Calculated properties

r2SCAN with HSE06 band edges gives Y-site Ge in cubic yttrium sesquioxide (Wyckoff position 8a at (0, 0, 0), chemical potentials most favourable to the defect) a formation energy with Fermi level in mid gap of 1.37 eV.